According to EAM (force field), monoclinic WMo intermetallic (P21/m, #11) has a structural energy difference relative to the Cmmm form of -0.75 meV per atom.